First-principles data

| crystal | symmetry | method | p-type pinning level E$_{pin}$ − E$_{VBM}$ [eV] | n-type Fermi-level pinning position below the conduction band edge [eV] |
|---|---|---|---|---|
| CdSe$_{2}$ | Pnnm | the study of doping limits (r²SCAN+rVV10, against HSE06's band edges) | -0.38 | 0.21 |
| GaGeSe | R$\bar{3}$m | the study of doping limits (r²SCAN+rVV10, against HSE06's band edges) | -0.79 | -0.24 |